| compound | space group | experiment | functional | remark | result |
|---|---|---|---|---|---|
| CaCsF<sub>6</sub>Pu | Imma, #74 | - | r2SCAN+U | - | E above hull 127 meV/atom; crystal density 4.16 g cm⁻³ |
| CsCeTiS4 | P21/m | - | r2SCAN+rVV10 | - | E above hull 26 meV/atom; cohesive energy per atom 5.08 eV/atom; crystal density 3.66 g cm⁻³ |
| AgMgP | F-43m, #216 | - | DFT (r2SCAN) | - | E above hull 73 meV/atom; cohesive energy per atom 3.06 eV/atom; crystal density 4.77 g cm⁻³ |
| NaLiInBr3 | P21/m | - | r2SCAN+rVV10 | - | E above hull 51 meV/atom; cohesive energy per atom 3.02 eV/atom; crystal density 3.66 g cm⁻³ |
| Cl<sub>2</sub>Cu<sub>2</sub>O<sub>6</sub>PbTe<sub>2</sub> | P2<sub>1</sub>, #4 | - | DFT (r2SCAN) | - | E above hull 0.0 meV/atom; cohesive energy per atom 3.74 eV/atom; crystal density 5.73 g cm⁻³; formation energy with SOC -1.024 eV/atom |
| ClCs<sub>2</sub>F<sub>6</sub>Ta | C2/m, #12 | - | DFT (r2SCAN) | - | E above hull 38 meV/atom; cohesive energy per atom 4.83 eV/atom; crystal density 4.36 g cm⁻³; formation energy with SOC -3.239 eV/atom |
| GdH<sub>3</sub>O<sub>12</sub>S<sub>3</sub> | P6<sub>3</sub>, #173 | - | DFT (r2SCAN) | - | E above hull 0.0 meV/atom; cohesive energy per atom 4.54 eV/atom; crystal density 3.45 g cm⁻³ |
| Li<sub>4</sub>Pu<sub>3</sub>S<sub>8</sub>Y | R-3m, #166 | - | DFT (r2SCAN) | - | E above hull 7 meV/atom; cohesive energy per atom 4.70 eV/atom; crystal density 5.40 g cm⁻³; formation energy with SOC -1.952 eV/atom |
| B-type O<sub>3</sub>Tm<sub>2</sub> | - | O3Tm2 (cubic, Ia-3): density = 8.806 g/cm³ | DFT (r2SCAN) | 4f levels left out | E above hull 38 meV/atom; crystal density 9.93 g cm⁻³ |
| Ac<sub>2</sub>O<sub>6</sub>Tc | P2<sub>1</sub>/c, #14 | - | DFT (r2SCAN) | - | E above hull 39 meV/atom; cohesive energy per atom 6.16 eV/atom; crystal density 7.53 g cm⁻³; formation energy with SOC -2.786 eV/atom |
| C<sub>11</sub>H<sub>11</sub>NO<sub>3</sub> | P-1, #2 | - | r2SCAN+rVV10 | - | E above hull 193 meV/atom; cohesive energy per atom 5.02 eV/atom; crystal density 1.45 g cm⁻³ |
| Br<sub>5</sub>CsPu<sub>2</sub> | Immm, #71 | - | r2SCAN+rVV10 | - | E above hull 0.0 meV/atom; cohesive energy per atom 3.84 eV/atom; crystal density 6.31 g cm⁻³; formation energy with SOC -1.806 eV/atom |
| cotunnite-type BaH<sub>2</sub> | - | density = 4.16 g/cm³ (orthorhombic, 298 K) | DFT (r2SCAN) | - | E above hull 0.0 meV/atom; cohesive energy per atom 2.87 eV/atom; crystal density 4.17 g cm⁻³ |
| BaCuPd2F8 | P-1 | - | DFT (r2SCAN) | - | E above hull 63 meV/atom; cohesive energy per atom 3.93 eV/atom; crystal density 5.26 g cm⁻³ |
| C<sub>8</sub>H<sub>14</sub>ClN<sub>3</sub>O<sub>4</sub>S | P2<sub>1</sub>, #4 | - | r2SCAN+rVV10 | - | E above hull 186 meV/atom; cohesive energy per atom 4.44 eV/atom; crystal density 1.62 g cm⁻³ |
| H<sub>2</sub>INa<sub>3</sub> | Immm, #71 | - | DFT (r2SCAN) | - | E above hull 23 meV/atom; cohesive energy per atom 2.19 eV/atom; crystal density 2.69 g cm⁻³; formation energy with SOC -0.658 eV/atom |